{"formula": "PuSr₃Na₂O₆", "sg": "C2/m, No. 12", "xc": "DFT-r2SCAN", "effective mass of holes at 14° to the ab-plane normal [m_0]": 9.5, "valence-band hole effective mass at an angle of 14° to a [m_0]": 19, "b-axis hole effective mass [m_0]": 26}
{"formula": "BiSeI", "sg": "P2₁/m, No. 11", "xc": "r²SCAN+rVV10", "hole eff. mass (13° from [101]) [m_0]": 1.1, "b-axis hole effective mass [m_0]": 1.8, "hole eff. mass (19° from [101̄]) [m_0]": 2.2}
{"formula": "Ba2CuSi2O7", "sg": "P-421m", "xc": "DFT-r2SCAN", "hole effective mass m_h* in the (001) plane [m_0]": 3.1}
{"formula": "SrCuO₄", "sg": "P1̄, No. 2", "xc": "DFT-r2SCAN", "hole effective mass at 38° from the normal to the ac plane [m_0]": 3.6, "valence-band hole effective mass at an angle of 44° to a [m_0]": 4.2, "m_h* (35° from c) [m_0]": 8.5}
{"formula": "FeAsSe", "sg": "P2₁, No. 4", "xc": "DFT-r2SCAN", "valence-band hole effective mass at an angle of 14° to a [m_0]": 2.2, "b-axis hole effective mass [m_0]": 3.1, "effective mass of holes at 14° to the ab-plane normal [m_0]": 7.2}
{"formula": "Np₂TlCs₃Se₆", "sg": "C2/m, No. 12", "xc": "r²SCAN+rVV10", "m_h* (2° from c) [m_0]": 0.99, "b-axis hole effective mass [m_0]": 1.0, "hole effective mass at 2° from the a* axis [m_0]": 28}
{"formula": "CrSO₄", "sg": "Cmcm, No. 63", "xc": "r²SCAN+U", "effective mass of holes in the a direction [m_0]": 1.3, "hole effective mass along the c axis [m_0]": 28}
{"formula": "La3MgGaSe7", "sg": "P63", "xc": "r²SCAN+rVV10", "hole effective mass m_h* in the (001) plane [m_0]": 1.6, "hole effective mass along the c axis [m_0]": 0.38}